formula & space group & theory & remark & result \\
\hline
CaSb & #194 & PBEsol & - & unit cell volume 126.0 Å³; number of atoms in the cell 4 \\
Sr$_{2}$HfTiO$_{6}$ & #87 & PBEsol & - & unit cell volume 252.6 Å³; number of formula units Z 2 \\
CdSiN$_{2}$ & #160 & MACE-MPA-0 (machine-learned potential) & - & unit cell volume (hexagonal axes, Z = 3) 150.9 Å³ \\
TiRu$_{2}$NiAl$_{2}$ & #99 & PET-OMat-S (machine-learned potential) & - & unit cell volume (6 atoms) 81.45 Å³ \\
Mn2NiO3 & P-3m1 & SevenNet-l3i5 (machine-learned potential) & - & unit cell volume (6 atoms) 64.52 Å³; volume per atom 10.75 Å³ \\
Ag$_{2}$Pd$_{3}$O$_{8}$ & #12 & r²SCAN & - & unit cell volume 323.4 Å³; number of formula units Z 2; volume per atom 12.44 Å³ \\
TaMoS$_{3}$Te & #156 & rVV10 & - & unit cell volume 126.5 Å³; number of atoms in the cell 6; volume per atom 21.09 Å³ \\
LiTaIrGa & #216 & r²SCAN & - & unit cell volume (16 atoms) 229.3 Å³; volume per atom 14.33 Å³ \\
spinel MgGa$_{2}$O$_{4}$ & - & PBEsol & - & unit cell volume (56 atoms) 585.4 Å³ \\
Co$_{6}$Mg$_{3}$Al$_{2}$Si & #71 & SevenNet-l3i5 (machine-learned potential) & - & unit cell volume (Z = 2) 291.4 Å³; volume per atom 12.14 Å³ \\
La$_{2}$HfIr$_{4}$Si$_{3}$ & #115 & r²SCAN & - & unit cell volume (Z = 1) 185.5 Å³ \\
CsRbK2Cd4As4 & C2/m & BEEF-vdW & - & unit cell volume (24 atoms) 820.7 Å³ \\
YAgSi & #189 & r²SCAN & - & unit cell volume 180.0 Å³; number of formula units Z 3 \\
TiCo$_{2}$Ni & #123 & PBEsol & - & unit cell volume (Z = 1) 44.56 Å³ \\
LiBiNi$_{2}$O$_{6}$ & #146 & r²SCAN & - & unit cell volume (hexagonal axes, 30 atoms) 310.5 Å³ \\
Mg2MoSe3 & P-1 & r²SCAN+rVV10 & - & unit cell volume (36 atoms) 751.3 Å³ \\
Zn$_{3}$NiO$_{4}$ & #65 & OFR2 & not the ground state & unit cell volume 153.1 Å³; number of formula units Z 2 \\
AlZr & #164 & TM & - & unit cell volume 80.14 Å³; number of formula units Z 2; volume per atom 20.03 Å³ \\
CoCu & #187 & SevenNet-l3i5 (machine-learned potential) & - & unit cell volume (Z = 1) 22.85 Å³ \\
Mg$_{4}$Se$_{3}$S & #221 & optB88-vdW & - & unit cell volume 163.0 Å³; number of formula units Z 1 \\
Ga2BN2P & Imm2 & PBEsol & - & unit cell volume (12 atoms) 138.5 Å³ \\
Hf$_{2}$NiPd$_{3}$ & #99 & r²SCAN & - & unit cell volume (6 atoms) 96.84 Å³ \\
Mg4Te3S & Cm & r²SCAN & - & unit cell volume 490.6 Å³; number of formula units Z 2; volume per atom 30.66 Å³ \\
TiNb$_{4}$C$_{2}$N$_{3}$ & #166 & PET-MAD-S 1.6 (machine-learned potential) & - & unit cell volume (hexagonal axes) 325.0 Å³; number of formula units Z 3; volume per atom 10.83 Å³ \\